DFT results

formula & symmetry & functional & result \\
\hline
cubic zinc sulfide & - & PBEsol+D3(BJ) & unit cell volume 149.4 Å³; number of formula units Z 4 \\
Ag4Cu5 & P-1 & DFT-r2SCAN & unit cell volume (9 atoms) 127.4 Å³ \\
LaIr2 & Fd-3m & DFT-PBEsol & unit cell volume 445.4 Å³; number of formula units Z 8 \\
SrPt$_{2}$ZnGa$_{2}$ & #164 & DFT-r2SCAN & unit cell volume 116.8 Å³; number of formula units Z 1; volume per atom 19.47 Å³ \\
GeSbO2I & I4mm & SevenNet-0 (machine-learned potential) & unit cell volume 199.6 Å³; number of formula units Z 2; volume per atom 19.96 Å³ \\
Y$_{4}$Cu$_{4}$O$_{4}$SeS$_{3}$ & #107 & DFT-PBEsol & unit cell volume 478.4 Å³; number of formula units Z 2; volume per atom 14.95 Å³ \\
KCu$_{4}$Sb$_{2}$Se$_{2}$ & #123 & r2SCAN+rVV10 & unit cell volume 185.9 Å³; number of atoms in the cell 9 \\
GeTeS$_{2}$ & #57 & r2SCAN+rVV10 & unit cell volume (16 atoms) 466.6 Å³ \\
Tm$_{2}$Co$_{17}$B$_{3}$ & #166 & DFT-PBE & unit cell volume (hexagonal axes, Z = 3) 775.5 Å³ \\
Sr$_{2}$Au$_{2}$Bi & #71 & HSEsol & unit cell volume 277.4 Å³; number of formula units Z 2 \\
Nd$_{3}$S$_{4}$ & #122 & r2SCAN+rVV10 & unit cell volume (Z = 4) 631.7 Å³ \\
C$_{12}$H$_{16}$Br$_{2}$O$_{2}$ & #2 & r2SCAN+rVV10 & unit cell volume 617.6 Å³; number of formula units Z 2 \\
alpha-titanium nitride bromide & #59 & DFT-r2SCAN & unit cell volume (6 atoms) 114.2 Å³ \\
Zn3InAlO6 & R3m & DFT-PBEsol & unit cell volume (hexagonal axes, Z = 3) 377.2 Å³; volume per atom 11.43 Å³ \\
PtTeCl & #14 & r2SCAN+D4 & unit cell volume 309.6 Å³; number of atoms in the cell 12; volume per atom 25.80 Å³ \\
Ti$_{3}$Pt$_{2}$Ga & #123 & r2SCAN+SOC & unit cell volume 91.82 Å³; number of atoms in the cell 6 \\
Cs2PbCl2IBr & Fmm2 & DFT-r2SCAN & unit cell volume 1206 Å³; number of formula units Z 4 \\
MgHfN$_{2}$ & #141 & DFT-PBEsol & unit cell volume (16 atoms) 175.7 Å³ \\
Sr2CoO3F & Fmm2 & r2SCAN+U & unit cell volume 381.4 Å³; number of formula units Z 4 \\
Cr$_{23}$C$_{6}$ & #225 & DFT-r2SCAN & unit cell volume 1210 Å³; number of atoms in the cell 116; volume per atom 10.43 Å³ \\
thallium hafnium bromide (Tl$_{2}$HfBr$_{6}$) & #12 & DFT-PBEsol & unit cell volume 567.3 Å³; number of atoms in the cell 18 \\
Rb$_{2}$Mg$_{2}$AsP & #99 & r2SCAN+rVV10 & unit cell volume 163.1 Å³; number of formula units Z 1 \\
K2Si4O9 & P63/m & DFT-r2SCAN & unit cell volume 361.2 Å³; number of atoms in the cell 30 \\
Ta$_{2}$MoCB$_{2}$ & #6 & DFT-r2SCAN & unit cell volume 69.61 Å³; number of atoms in the cell 6 \\
NbTiMo & #107 & DFT-r2SCAN & unit cell volume (6 atoms) 100.3 Å³ \\
Al$_{2}$BN$_{2}$Sb & #156 & r2SCAN-L & unit cell volume (12 atoms) 161.4 Å³; volume per atom 13.45 Å³ \\
magnesium orthovanadate (Mg$_{3}$V$_{2}$O$_{8}$) & #166 & DFT-r2SCAN & unit cell volume (hexagonal axes, Z = 3) 435.2 Å³ \\
Mg$_{2}$NiMn$_{3}$O$_{8}$ & #2 & DFT-r2SCAN & unit cell volume (14 atoms) 145.9 Å³ \\
In$_{3}$SeS & #10 & DFT-PBEsol & unit cell volume (Z = 2) 249.0 Å³; volume per atom 24.90 Å³ \\
Sc$_{2}$VC$_{2}$ & #15 & DFT-PBEsol & unit cell volume 264.6 Å³; number of formula units Z 4 \\
calcium chloride iodide (CaICl) & #166 & r2SCAN+rVV10 & unit cell volume (hexagonal axes, Z = 6) 585.4 Å³ \\
C15 TaCo$_{2}$ & #227 & r2SCAN-L & unit cell volume 304.6 Å³; number of formula units Z 8; volume per atom 12.69 Å³ \\